DFT results

At the r2SCAN meta-GGA level, Lu4RuOs [I422] shows a total magnetic moment of 0.00 μB/formula unit.
At the N12 level, Cs2MnF4 [I4/mmm] (remark: other calculations of this phase find no net moment) shows a total magnetic moment of 5.00 μB/formula unit.